HSE run on triclinic niobia [P-1] finished: computed band-gap energy (incl. SOC) = 3.76 eV [measured: Nb2O5 (phase not stated): band gap 3.4 eV (n-type)]
HSE run on orthorhombic Au5Bi [Cmmm] finished: computed band-gap energy (incl. SOC) = 0.00 eV